DFT (r2SCAN) run on Li2WO3(TeO3) (space group P21/c) finished: static dielectric constant κ = 14.3
BEEF-vdW run on Y6As2Sb3Bi (space group C2/m) finished: density of states within about 0.4 eV of the Fermi energy = 0.151 states/eV per atom